First-principles data

crystal  symmetry  case  theory  LDA energy relative to the mixture of competing phases [meV atom⁻¹]
Y3HfIr4  P4/mmm  compare: mixture  LDA against the same mixture relaxed again  4